Computed values

compound & symmetry & system & method & result \\
\hline
V$_{6}$Na$_{3}$N$_{11}$ & P4bm & uniaxial strain ∥ [100]: -3% & r2SCAN+D3(BJ) & hole mass (harmonic mean over directions) 1.670 m_e; energy relative to the unstrained cell 2.641 meV/atom; uniaxial stress, positive in tension -2.034 GPa \\
TiSiC$_{2}$ & P$\bar{4}$m2 & - & PBE & hole mass (harmonic mean over directions) 1.217 m_e \\